First-principles data

Compound, Symmetry, Functional, Result
Fr2PoI4Br2, I4/mmm, HSE06, calculated direct gap Eg^dir 2.66 eV
KBH4, P63mc, HSE06, calculated direct gap Eg^dir 7.37 eV
Bi4SnPbCs4, I222, HSE06, calculated direct gap Eg^dir 0.83 eV; calculated density 5.46 g/cc; energy above the convex hull of competing phases 39 meV atom⁻¹
NbOI3, C2, HSE06, calculated direct gap Eg^dir 1.57 eV